At the r²SCAN level, Al2PtSr (Cmcm) shows a d_NN(Pt–Al) of 2.55 Å and a d_NN(Sr–Pt) of 3.10 Å.
According to r²SCAN, Ba2PtSn (P21/m) has a d_NN(Pt–Sn) of 2.71 Å and a d_NN(Ba–Pt) of 3.14 Å.
According to r²SCAN, Sc4AsTe3 (Cmmm) has a d_NN(Sc–As) of 2.66 Å and a d_NN(Sc–Te) of 2.90 Å.
According to r²SCAN, Zn4AgPt3Ca2 (P-4m2) has a d_NN(Pt–Zn) of 2.47 Å, a d_NN(Ag–Zn) of 2.57 Å and a d_NN(Ca–Pt) of 3.12 Å.
According to r²SCAN, SnGe4Se5 (C2/m) has a d_NN(Ge–Se) of 2.70 Å and a d_NN(Sn–Se) of 2.94 Å.